Calculated properties

compound	symmetry	case	functional	remark	result
FeNi₆Pd	P4/mmm	-	r²SCAN	-	E_f -0.04 eV atom⁻¹
Ta₅B₆(131) surface	Cmmm	top layer B, then TaB	r²SCAN	-	tensile surface stress τ averaged over in-plane directions 4.5 N/m
Cs₃Ag₃Ta₂S₈	C2	-	r2SCAN+rVV10	-	single-crystal elastic constant C46 -0.9 GPa
Rb₂YScSe₄	P2/m	-	LDA	-	average volume per atom 27.2 A^3/atom
gallium(III) telluride	Cc	-	r2SCAN+rVV10	-	linear pressure coefficient of E_g -2.8 meV/GPa; computed dE_g/d ln V 0.09 eV; computed volume deformation potential of the minimum direct band gap 2.00 eV; bulk modulus 30.7 GPa
ζ-CoZn₁₃	-	-	r²SCAN	-	E_f -0.05 eV atom⁻¹
Sr2BeSi2O7	P-421m	-	r²SCAN	-	Sr-site V_zz 5.06 ×10²¹ V/m²; EFG asymmetry parameter η at the Sr site 0.97; absolute value of the nuclear quadrupole coupling constant of strontium 37.3 MHz; position of the highest-frequency peak in the strontium NQR spectrum 5.72 MHz; Be-site V_zz 0.24 ×10²¹ V/m²; EFG asymmetry parameter η at the Be site 0.00
Ba₂Cd(HPO₄)₂(H₂PO₄)₂	P2₁/c	-	r²SCAN	-	linear pressure coefficient of E_g 98.9 meV/GPa; computed dE_g/d ln V -5.61 eV; computed volume deformation potential of the minimum direct band gap -5.61 eV; bulk modulus 56.7 GPa
Rb₂MgPu₂S₆	C2/m	-	r2SCAN+rVV10	-	energy above hull (E_hull) 43 meV/atom; cohesion energy 4.38 eV atom⁻¹; crystallographic density D_x 4.67 g/cm^3; spin-orbit-corrected formation energy per atom -1.729 eV atom⁻¹
Ba3Sr5Cu4Co4O24	Cm	-	HSE06	-	largest unsigned sphere-projected magnetic moment among cobalt sites 2.79 μ_B; largest unsigned sphere-projected magnetic moment among copper sites 0.78 μ_B; largest unsigned sphere-projected magnetic moment among oxygen sites 0.30 μ_B
Ca₂ZrO₄	Pbam	at T = 300 K	r²SCAN	-	frequency at which the normalised accumulated lattice thermal conductivity reaches 50% 89 1/cm; frequency at which the normalised accumulated lattice thermal conductivity reaches 90% 249 1/cm
Cs₂AgZn₂F₇	I4/mmm	-	r²SCAN	-	electron DOS effective mass 0.62 m_0; effective conduction band density of states (300 K) 1.2e+19 cm⁻³; ΔE to next CB 2.49 eV; m_h* 29 m_0; m_h* (DOS) 42 m_0; effective DOS N_v (T = 300 K) 6.9e+21 cm⁻³
RbVSe₂	Fddd	-	r2SCAN+rVV10	-	F_vib including zero-point energy at 50 K 25 meV/atom; F_vib including zero-point energy at 100 K 17 meV/atom; F_vib including zero-point energy at 200 K -10 meV/atom; F_vib including zero-point energy at 298 K -48 meV/atom; F_vib including zero-point energy at 600 K -209 meV/atom; F_vib including zero-point energy at 1000 K -482 meV/atom
Pd₄Ag(001) surface	Immm	13.8 Å thick film	MACE-MPA-0 (machine-learned potential)	-	E_surf 1.55 J/m2
CaCrPa₂O₈	Cmmm	-	r²SCAN	-	electron effective mass m* 5.70 m_0
Y3Mg3AuZn2	P-62m	-	r²SCAN	-	visible light transmission (VLT) through a 10 nm film 30 %; hyperbolic bandwidth 0.00 eV; absorptive part ε_2 of the interband dielectric function averaged from 800 to 2500 nm 34
TiTaNb₃C₄	Cm	-	PET-OMat-S (machine-learned potential)	-	G_Hill 144.6 GPa; VRH Young's modulus 359.3 GPa; highest zone-center phonon frequency of the computed cell 709.8 1/cm; enthalpy of mixing ΔH_mix from the I4/m end members TiNb₄C₄ and TiTa₄C₄ -1.088 meV/atom; Hill-averaged Poisson ratio 0.243; v_L (polycrystal) 7.167 km/s
CdSiN₂	I4̄2d	-	LDA	-	average volume per atom 11.4 A^3/atom
HgCd₂S₃	Cc	-	r2SCAN+rVV10	-	energy above hull (E_hull) 18 meV/atom; cohesion energy 2.69 eV atom⁻¹; crystallographic density D_x 5.72 g/cm^3; spin-orbit-corrected formation energy per atom -0.589 eV atom⁻¹
Ca₄Pu₃RuN₈	R3̄m	-	r²SCAN	-	Pu spin moment magnitude (with SOC) 3.20 μ_B; Ru spin moment magnitude (with SOC) 0.32 μ_B; N spin moment magnitude (with SOC) 0.15 μ_B; total spin moment M_spin with spin–orbit coupling (SOC) 9.58 μB per formula unit
Na₂LaInCl₆	R3	-	r2SCAN+rVV10	-	d_NN(Na–Cl) 2.72 Å; d_NN(La–Cl) 2.80 Å; d_NN(In–Cl) 3.08 Å
WMo3N6	P-62m	-	r²SCAN	-	crystallographic density D_x 8.39 g/cm^3; signed distance to the hull of all other phases (positive above) 25 meV/atom; cohesion energy 5.87 eV atom⁻¹; density of states at the Fermi energy 0.07 per eV per atom
Li₅Cu(PO₄)₂	Pm	-	r²SCAN	-	lattice thermal conductivity κ_a at 300 K from r2SCAN BTE calculations 3.69 W m⁻¹ K⁻¹; lattice thermal conductivity along the b axis at 300 K (BTE, r2SCAN) 3.16 W m⁻¹ K⁻¹; lattice contribution to the c-axis thermal conductivity at 300 K from Boltzmann transport theory at the r2SCAN level 2.76 W m⁻¹ K⁻¹; mean free path above which phonons carry half of the heat at 300 K (Boltzmann transport, r²SCAN) 16.6 nm; directionally averaged lattice thermal conductivity κ_l at 300 K for a monoisotopic composition (Peierls–Boltzmann equation, r2SCAN) 3.25 W m⁻¹ K⁻¹; 4ph scattering rate Γ_4ph normalised by the total rate for heat-carrying modes at 300 K (BTE with r2SCAN force constants) 15.1 %
Mg2HfO4	C2/m	O vacancy, site 4i at 0.16 0 0.32	HSE06	further charges may be stable	(2+/1+) thermodynamic transition level above the valence band edge 3.13 eV; (2+/1+) thermodynamic transition level below the conduction band edge 2.35 eV; (1+/0) thermodynamic transition level above the valence band edge 3.88 eV; donor ionization energy (1+/0) 1.60 eV
Ba₂MgPtO₆	Fm3̄m	-	r²SCAN	-	N_5d(E_F) of Ba in states/(eV·Ba atom) 0.063; N_5d(E_F) of Pt in states/(eV·Pt atom) 0.88; N_2p(E_F) of O in states/(eV·O atom) 0.29
MoP₂O₇	C2	-	r2SCAN+U	-	net magnetic moment μ 0.00 μB per atom
Gd3Pd7P4	C2/m	-	r²SCAN	-	Gd 5d orbital occupancy per atom 2.1; barycentre of the filled part of the Gd 5d band referenced to the Fermi energy -3.13 eV; Gd 4f orbital occupancy per atom 7.1; barycentre of the filled part of the Gd 4f band referenced to the Fermi energy -5.17 eV; Pd 4d orbital occupancy per atom 9.2; barycentre of the filled part of the Pd 4d band referenced to the Fermi energy -3.42 eV
Tl₃Ac₂NpS₆	C2/m	-	r2SCAN+rVV10	-	electron DOS effective mass 1.8 m_0; effective conduction band density of states (300 K) 6.2e+19 cm⁻³; energy separation to the next conduction band of the same spin 0.08 eV; m_h* 20 m_0; m_h* (DOS) 9.4 m_0; effective DOS N_v (T = 300 K) 7.2e+20 cm⁻³
orthorhombic tantalum(V) nitride	-	holes	r2SCAN+SOC	-	peak relaxation-time-normalized power factor at 300 K 10 ×10¹⁰ W/(m K² s); peak relaxation-time-normalized power factor at 600 K 26 ×10¹⁰ W/(m K² s); peak relaxation-time-normalized power factor at 900 K 38 ×10¹⁰ W/(m K² s)
Cs₂GeP₄O₁₃	P1̄	-	r²SCAN	-	single-crystal elastic constant C11 101 GPa; single-crystal elastic constant C12 18.9 GPa; single-crystal elastic constant C13 22.3 GPa; single-crystal elastic constant C22 79.7 GPa; single-crystal elastic constant C23 6.7 GPa; single-crystal elastic constant C33 49.9 GPa
NbRh₃/AlN (0001) Schottky junction	-	-	r²SCAN	-	specific interfacial energy 2.26 J/m2
Pb₄SSe₂Te	C2/m	-	optB88-vdW	doubtful	electron effective mass m* 0.15 m_0